Simulation summary

crystal	space group	functional	remark	result
In2V4CO	P-3m1	r2SCAN+SOC	-	unit cell volume 108.4 Å³; number of atoms in the cell 8
A15 RhV3	-	r2SCAN meta-GGA	-	conventional cell volume 107.0 Å³; number of formula units Z 2
Li2Rh3B2	Pbam	GGA-PBE	-	unit cell volume (Z = 2) 156.4 Å³
HfFeNi4 intermetallic	R3m	GGA-PBEsol	-	volume of the unit cell (hexagonal axes, Z = 3) 218.6 Å³; volume per atom 12.14 Å³
Cu12Sb4S13 tetrahedrite	-	GGA-PBEsol	-	unit cell volume 1054 Å³; number of atoms in the cell 58; volume per atom 18.18 Å³
ordered MoS1.5Se0.5	P3m1	PBE+D3(BJ)	-	cell volume (6 atoms) 107.0 Å³
Sc5FeGe2	I4/mcm	GGA-PBEsol	-	cell volume V (Z = 4) 599.4 Å³
MoPt intermetallic	P-6m2	GGA-PBEsol	-	unit cell volume 29.98 Å³; number of formula units Z 1; volume per atom 14.99 Å³
SnCdCu2Te2S2	Fmm2	HSE06 hybrid DFT	-	volume of the conventional unit cell (Z = 4) 824.0 Å³
V3AuCu intermetallic	I4mm	r2SCAN meta-GGA	-	cell volume V 136.6 Å³; number of formula units Z 2
niobium boride (Nb3B)	Cmcm	r2SCAN meta-GGA	-	cell volume V (Z = 4) 240.8 Å³; volume per atom 15.05 Å³
titanium bismuth iron oxide (TiBi2FeO6)	R-3	vdW-DF-C09	-	unit cell volume (hexagonal axes, 30 atoms) 363.7 Å³
CuSr2PAs	Cmc21	GGA-PBEsol	-	volume of the conventional unit cell (20 atoms) 510.5 Å³
strontium titanium chloride (SrTiCl6)	R-3m	WC	doubtful: it relaxed to a cell whose proportions differ from the given one's by over 8%	unit cell volume (hexagonal axes) 932.8 Å³; number of atoms in the cell 24; volume per atom 38.87 Å³
Ag2BaPAs	I4mm	GGA-PBEsol	-	volume of the conventional unit cell (Z = 2) 216.3 Å³; volume per atom 21.63 Å³
MnLi2N2H2	Ibam	r2SCAN+rVV10	-	cell volume (Z = 4) 236.9 Å³